We ran r²SCAN on CsAlW₂O₈ (space group R3̄m, rhombohedral) and found that its total spin moment is 0.00 μB per formula unit.

We ran r²SCAN on Ni4BP (space group P-6) and found that its total spin moment is 0.00 μB per formula unit.

When CsRbZrTe3 (space group Pbcm) is calculated with r²SCAN, the total spin moment is 0.00 μB per formula unit.

We ran r²SCAN on IrGe₂ (space group Fm3̄m, cubic) and found that its total spin moment is 0.00 μB per formula unit.

When YNiTiS₅ (space group Cm, monoclinic) is calculated with r2SCAN+rVV10 (remark: the magnetic order is undecided), the total spin moment is 0.41 μB per formula unit.

When RbCdVSe₄ (space group I4̄, tetragonal) is calculated with r2SCAN+rVV10, the total spin moment is 0.00 μB per formula unit.

When Mg₂ZrFe₉ (space group R3̄m, rhombohedral) is calculated with r²SCAN, the total spin moment is 21.20 μB per formula unit.

We ran PBE+U on Mn2CuAs2O8 (space group P21/c) (remark: another spin order may be lower) and found that its total spin moment is 9.00 μB per formula unit.

When AuAgCo₂In₂ (space group P3m1, trigonal) is calculated with OFR2 (remark: another spin order may be lower), the total spin moment is 2.63 μB per formula unit.

We ran SCAN on VPtTe₄ (space group P2/m, monoclinic) (remark: other calculations of this phase find no net moment) and found that its total spin moment is 1.78 μB per formula unit.

When Hg₃AsSe₄Br (space group P6₃mc, hexagonal) is calculated with HSE06+D3, the total spin moment is 0.00 μB per formula unit.

We ran r2SCAN+U on cubic MnZrF₆ and found that its total spin moment is 0.00 μB per formula unit.